{"formula": "CrOF", "sg": "P21/c", "xc": "r²SCAN+U", "hole mass (along b) [m_e]": 5.6, "hole mass (along c) [m_e]": 7.5}
{"formula": "alpha-ZrSi", "sg": "Pnma, no. 62", "xc": "r²SCAN", "mean phonon frequency (Zr) [cm-1]": 183, "mean phonon frequency (Si) [cm-1]": 322}
{"formula": "R-3m RbSmS2(0001) on Fm-3m SrF2(111)", "xc": "r²SCAN+rVV10 with HSE06 band edges", "remark": "4f levels left out", "valence offset (film less substrate) [eV]": 6.82, "conduction offset (film less substrate) [eV]": 0.839}
{"formula": "Pt9ZnIn2", "sg": "P4/mmm, no. 123", "xc": "r²SCAN", "bulk modulus [GPa]": 225}
{"formula": "BaSrTi2O6", "sg": "I4mm", "xc": "HSE", "volume [Å³ per atom]": 12.4}
{"formula": "(1 0 1)-oriented Mn11Sb8 surface", "sg": "Pnma, no. 62", "xc": "r²SCAN", "remark": "perhaps lowered by a distortion", "surface energy [J/m²]": 0.57}
{"formula": "HfVCo", "sg": "Amm2, no. 38", "xc": "r²SCAN", "energy of formation [eV per atom]": -0.19}
{"formula": "PtIn8O8", "sg": "Fm-3m, no. 225", "case": "at a temperature of 300 K", "xc": "r²SCAN", "frequency below which heat is carried (50%) [cm-1]": 44, "frequency below which heat is carried (90%) [cm-1]": 107}
{"formula": "Si3O6I", "sg": "R-3m, no. 166", "xc": "HSE", "calculated least direct gap [eV]": 2.93, "calculated band gap with spin-orbit coupling [eV]": 2.59}
{"formula": "LaIn3Cu4O8", "sg": "R-3m, no. 166", "xc": "GGA-PBEsol", "energy of formation [eV per atom]": -1.43}
{"formula": "LaZnAl", "sg": "Imm2, no. 44", "xc": "r²SCAN", "elastic constant (C44) [GPa]": 43.6, "elastic constant (C55) [GPa]": 54.7, "elastic constant (C66) [GPa]": 50.2}
{"formula": "C15H11BrF3NO2S", "sg": "P21, no. 4", "xc": "r²SCAN+rVV10", "electron mass (along a) [m_e]": 2.4, "electron mass (along b) [m_e]": 5.4}